Compound	Space group	Method	Work function Φ [eV]
Nb2TiC3(1 0 -1)	C2/m, #12	DFT-r2SCAN	3.63